According to SCAN+rVV10, TiNiSi4 [R-3m] has a cell volume V (hexagonal axes) of 259.9 Å³ and a number of atoms in the cell of 18.

According to PET-OMAD-S (machine-learned potential), V2Nb4C3 [P-3m1] has a unit-cell volume of 114.8 Å³ and a number of formula units Z of 1.

At the PET-MAD-S 1.6 (machine-learned potential) level, ZrNbRuC [#187] shows a cell volume (Z = 2) of 117.5 Å³ and a volume per atom of 14.69 Å³.

According to WC, GeSnC [#156] has a cell volume V of 111.2 Å³ and a number of atoms in the cell of 6.

According to PBEsol, InAlAsSb [Pmm2] has a unit cell volume (4 atoms) of 113.5 Å³.

According to r²SCAN+rVV10, La3Bi2Se3 [#139] has a cell volume V of 476.8 Å³ and a number of atoms in the cell of 16.

According to r²SCAN+U, PbMnF6 [#148] has a volume of the conventional unit cell (hexagonal axes) of 369.8 Å³ and a number of atoms in the cell of 24.

At the r²SCAN level, K2Li2HfS4 [C2/m] shows a cell volume V of 384.2 Å³, a number of atoms in the cell of 18 and a volume per atom of 21.35 Å³.